DFT results

Formula	Space group	Theory	Result	observed
L12 Pd₃Co	-	r2SCAN	site moments (Co) 2.28 μB; site moments (Pd) 0.34 μB	Pd3Co (phase not stated): ordered moment = 0.48 μB (for Pd, neutron diffraction); Pd3Co (phase not stated): ordered moment = 2 μB (for Co, neutron diffraction)
NiCaF₄	I4/mcm, tetragonal	r2SCAN+U	site moments (Ni) 1.73 μB; site moments (F) 0.04 μB	-